Calculated properties

ScGdH2Br4 (P-6m2) by r2SCAN+rVV10 shifted to the HSE06 gap -> static refractive index n(0) 2.18, optical permittivity ε_opt 4.76, index of refraction at 589 nm 2.27, long-wavelength birefringence 0.111, birefringence value (Δn) at λ = 589 nm 0.147, Abbe no. 17
Ra2MoF8 (C2/m) by r2SCAN+U shifted to the HSE06 gap -> static refractive index n(0) 1.54, optical permittivity ε_opt 2.38, index of refraction at 589 nm 1.56, long-wavelength birefringence 0.043, birefringence value (Δn) at λ = 589 nm 0.048, threshold energy for direct absorption of 1 per micrometer 5.54 eV
Mg3V4(PO4)6 (P-1) by r2SCAN+U shifted to the HSE06 gap -> static refractive index n(0) 1.74, optical permittivity ε_opt 3.04, index of refraction at 589 nm 1.77, long-wavelength birefringence 0.040, birefringence value (Δn) at λ = 589 nm 0.046, Abbe no. 37
Na2Si3O7 (C2/c) by r2SCAN shifted to the HSE06 gap -> static refractive index n(0) 1.62, optical permittivity ε_opt 2.63, index of refraction at 589 nm 1.63, long-wavelength birefringence 0.011, birefringence value (Δn) at λ = 589 nm 0.012, Abbe no. 83
RbCO (I4/mmm) by r2SCAN shifted to the HSE06 gap -> static refractive index n(0) 1.70, optical permittivity ε_opt 2.90, index of refraction at 589 nm 1.73, long-wavelength birefringence 0.351, birefringence value (Δn) at λ = 589 nm 0.378, Abbe no. 31
Cm3Re2O10 (C2/m) by r2SCAN shifted to the HSE06 gap -> static refractive index n(0) 2.64, optical permittivity ε_opt 6.99, index of refraction at 589 nm 2.45, long-wavelength birefringence 0.427, birefringence value (Δn) at λ = 589 nm 0.478, threshold energy for direct absorption of 1 per micrometer 1.36 eV
Al2TeS4 (I4/m) by r2SCAN shifted to the HSE06 gap -> static refractive index n(0) 2.52, optical permittivity ε_opt 6.37, index of refraction at 589 nm 2.73, long-wavelength birefringence 0.561, birefringence value (Δn) at λ = 589 nm 0.750, Abbe no. 8.8
rubinite (Ti2Ca3Si3O12) by r2SCAN+U shifted to the HSE06 gap -> static refractive index n(0) 1.81, optical permittivity ε_opt 3.27, index of refraction at 589 nm 1.83, Abbe no. 44, threshold energy for direct absorption of 1 per micrometer 3.86 eV, calculated E_onset − E_g 0.73 eV